| formula | space group | case | theory | remark | formation energy [eV] |
|---|---|---|---|---|---|
| tetragonal LiOH | P4/nmm | neutral Li self-interstitial, 48 atoms per supercell, pure elements as reference | HSE06+D3(BJ) | doubtful: it includes the strain energy of another functional's geometry | 1.14 |